Computed values

| Crystal | Space group | Method | DOS at the Fermi level [per eV per atom] |
|---|---|---|---|
| orthorhombic Ca2RhSi3 | Fmmm | r²SCAN | 0.52 |